Calculated properties

HSE06 with r2SCAN's spin-orbit shift predicts that a bilayer with CdI<sub>2</sub> on top of WSSe has a calculated E<sub>g</sub>(WSSe) of 1.90 eV and a calculated E<sub>g</sub>(CdI<sub>2</sub>) of 3.12 eV. HSE06 with r2SCAN's spin-orbit shift gives a bilayer with BiI<sub>3</sub> on top of GeSe a calculated E<sub>g</sub>(GeSe) of 1.819 eV and a calculated E<sub>g</sub>(BiI<sub>3</sub>) of 2.164 eV. HSE06 with r2SCAN's spin-orbit shift predicts that ScOBr on BiTeI has a calculated E<sub>g</sub>(BiTeI) of 1.17 eV and a calculated E<sub>g</sub>(ScOBr) of 4.83 eV. HSE06 with r2SCAN's spin-orbit shift gives a bilayer with GaSe on top of BiOI a calculated E<sub>g</sub>(BiOI) of 2.015 eV and a calculated E<sub>g</sub>(GaSe) of 2.983 eV.